AM05 gives forsterite (Mg2SiO4) an isotropic modulus of rigidity of 76.0 GPa, a polycrystalline Young's modulus E of 188 GPa, a ν_iso of 0.239, an elastic stiffness c11 of 187 GPa, an elastic stiffness c12 of 67.4 GPa and an elastic stiffness c13 of 62.8 GPa. Experimentally, Mg2SiO4 (Pnma) has a shear modulus of 81.64 GPa (olivine, single crystal, 298 K, Hill average from single-crystal elastic constants, ultrasonic pulse), a Young's modulus of 201 GPa (orthorhombic, polycrystal, 293 K) and a Poisson's ratio of 0.239 (orthorhombic, polycrystal, 293 K, isotropic average from single-crystal data).
DFT-r2SCAN predicts that CeRhAs (Pnma) has an isotropic modulus of rigidity of 34.0 GPa, a polycrystalline Young's modulus E of 92.6 GPa, a ν_iso of 0.360, an elastic stiffness c11 of 127 GPa, an elastic stiffness c12 of 55.6 GPa and an elastic stiffness c13 of 87.9 GPa.